DFT results

Task: estimate the DFT-r2SCAN result for Ga<sub>12</sub>PdY<sub>3</sub> (P4/mmm).
Answer: energy above the convex hull 102 meV per atom, atomization energy per atom 3.60 eV/atom, N(E<sub>F</sub>) 0.35 per eV per atom, γ<sub>band</sub> 13.3 mJ/(mol K²) and crystallographic density D<sub>x</sub> 6.82 g/cm^3

Q: What does PBEsol+DMFT give for Co<sub>2</sub>B<sub>3</sub> (P6<sub>3</sub>/mmc)?
A: The Sommerfeld coefficient γ is 6.670 mJ/(mol K²).

Task: estimate the DFT-r2SCAN result for Pd<sub>3</sub>MgB (Cc).
Answer: energy above the convex hull 51 meV per atom, atomization energy per atom 4.53 eV/atom, N(E<sub>F</sub>) 0.21 per eV per atom, γ<sub>band</sub> 2.45 mJ/(mol K²) and crystallographic density D<sub>x</sub> 8.45 g/cm^3

Q: What does DFT-r2SCAN give for Pd<sub>2</sub>SrBa<sub>2</sub> (Immm)?
A: The energy above the convex hull is 60 meV per atom, the atomization energy per atom is 3.27 eV/atom, the N(E<sub>F</sub>) is 0.51 per eV per atom, the γ<sub>band</sub> is 6.05 mJ/(mol K²) and the crystallographic density D<sub>x</sub> is 5.39 g/cm^3.